Calculated properties

crystal  space group  case  functional  electronic DOS in a window of about ±0.4 eV centered on the Fermi energy [states/eV per atom]
intermetallic Zr₅ZnSn₃  No. 193  Hg_Zn defect, 1 out of 4  HSE03  0.637
hafnium titanium vanadium silicide (HfTi₂VSi₈)  No. 1  neutral v_Ti defect (site 2 of 2), supercell size: 36 atoms  DFT-r2SCAN  0.308